ordered Hf₀.₇₅Zr₀.₂₅ [Cmmm, #65] by PET-OMat-S (machine-learned potential) → softest optical mode frequency at q = 0 (negative if unstable) 51.92 1/cm
Sc₃Ni₂Au [P4/mmm, #123] by r2SCAN meta-GGA → bulk modulus B0 116 GPa
La₂YP₃ [P3̄m1, #164] by r²SCAN+rVV10 → mean Bader effective charge QB of La 1.70 e, mean Bader effective charge QB of Y 1.87 e, mean Bader effective charge QB of P -1.76 e
In2S [P31m], electrons by HSE06 + SOC → S at carrier concentration 1e+18 cm⁻³ and T = 300 K 62 μV K⁻¹, S at carrier concentration 1e+19 cm⁻³ and T = 300 K 62 μV K⁻¹, S at carrier concentration 1e+20 cm⁻³ and T = 300 K 48 μV K⁻¹, S at carrier concentration 1e+21 cm⁻³ and T = 300 K -38 μV K⁻¹
K₃NpPu₃Se₈ [R3̄m, #166] by r²SCAN+rVV10 → conduction-band effective mass 3.90 m_e
Zn₂MnAl₃S₈ [R3̄m, #166] by r2SCAN meta-GGA → shortest Zn–S bond length 2.33 angstrom, shortest Al–S bond length 2.41 angstrom, shortest Mn–S bond length 2.45 angstrom
Sr₂CeI₆ [C2/m, #12] by r²SCAN+rVV10 → heat of formation -1.76 eV atom⁻¹
SrMnZrN3 [P21/m] by r2SCAN meta-GGA → electron m* at 11° relative to [101] 0.66 m_e, electron m* at 17° relative to [101̄] 1.7 m_e, b-axis electron effective mass 3.2 m_e